First-principles data

HfNbMn2 (Fm-3m) by mBEEF → magnetic moment 0.07 μB per atom
Li2TcF6 (P-31m) by r2SCAN → magnetic moment 0.00 μB per atom